Simulation summary

r2SCAN+rVV10 predicts that C16H20CoO10 (P-1, #2) has an electrons per atom (filled shells, Co 3d) of 7.2, a band centre from the valence band top (filled shells, Co 3d) of -1.79 eV, an electrons per atom (filled shells, H 1s) of 0.6, a band centre from the valence band top (filled shells, H 1s) of -7.38 eV, an electrons per atom (filled shells, C 2p) of 2.6 and a band centre from the valence band top (filled shells, C 2p) of -5.98 eV. r2SCAN+rVV10 gives PbAcO2I (P21/m) an electrons per atom (filled shells, Pb 6s) of 1.8, a band centre from the valence band top (filled shells, Pb 6s) of -5.54 eV, an electrons per atom (filled shells, Pb 6p) of 1.1, a band centre from the valence band top (filled shells, Pb 6p) of -2.42 eV, an electrons per atom (filled shells, Ac 6d) of 1.3 and a band centre from the valence band top (filled shells, Ac 6d) of -2.46 eV. r²SCAN predicts that LaY2Au (Pnma) has an electrons per atom (filled shells, Au 5d) of 9.5 and a band centre from the Fermi level (filled shells, Au 5d) of -5.24 eV. r2SCAN+rVV10 predicts that Rb3Sc3HfS8 (R-3m, #166) has an electrons per atom (filled shells, Rb 4p) of 6.0, a band centre from the valence band top (filled shells, Rb 4p) of -10.57 eV, an electrons per atom (filled shells, Sc 3d) of 1.6, an electrons per atom (filled shells, Hf 5d) of 2.6, an electrons per atom (filled shells, S 3p) of 4.9 and a band centre from the valence band top (filled shells, S 3p) of -1.98 eV.